Computed values

Compound, Symmetry, System, Functional, Remark, top zone-centre optical mode [1/cm]
LaCoNiP₂, "I4̄m2, #119", biaxially strained by +2% in the (001) plane, r2SCAN meta-GGA, without LO-TO splitting, 343